DFT results

[hybrid DFT (HSE06)] Rb2GeBr4 (I4/mmm, no. 139): unit cell volume (14 atoms) = 525.4 Å³
[MACE-MPA-0 (machine-learned potential)] Ag3O (P-31m, no. 162): unit cell volume = 126.1 Å³, number of atoms in the cell = 8
[SevenNet-0 (machine-learned potential)] Cr3SiP (Cmcm, no. 63): unit cell volume (Z = 4) = 260.5 Å³
[r²SCAN+D3(BJ)-ATM] PtRbO6I (P312, no. 149): unit cell volume (Z = 1) = 147.7 Å³
[DFT (r2SCAN)] GeTa2O6 (Pnma): unit cell volume = 490.0 Å³, number of atoms in the cell = 36, volume per atom = 13.61 Å³
[PBE+D3(BJ)] HfSeS (P-3m1, no. 164): unit cell volume (Z = 4) = 274.1 Å³
[DFT (r2SCAN)] AlCe3C (Pm-3m, no. 221): unit cell volume = 123.9 Å³, number of formula units Z = 1, volume per atom = 24.79 Å³
[PET-OMAD-S (machine-learned potential)] Zr2CSn MAX phase: unit cell volume = 140.6 Å³, number of atoms in the cell = 8
[DFT (r2SCAN)] MgCa2O3 (P-3m1, no. 164): unit cell volume = 73.50 Å³, number of formula units Z = 1
[DFT (PBE)] Li2In2SiSe6 (Cc): unit cell volume = 1168 Å³, number of atoms in the cell = 44
[DFT (r2SCAN)] AlNi2Y6 (Immm, no. 71): unit cell volume = 904.0 Å³, number of formula units Z = 4
[Stillinger-Weber (force field)] ordered Cd0.5Zn0.5Te (P3m1, no. 156): unit cell volume (8 atoms) = 248.2 Å³
[optB88-vdW] MgLa3Y2 (P4/mmm): unit cell volume (Z = 1) = 198.5 Å³
[DFT (PBEsol)] YScInN3 (P3m1): unit cell volume (6 atoms) = 75.98 Å³
[DFT (PBEsol)] AgIBr2 (C2/m, no. 12): unit cell volume (Z = 2) = 239.2 Å³
[DFT (r2SCAN)] KB3CN2 (Amm2, no. 38): unit cell volume = 182.4 Å³, number of formula units Z = 2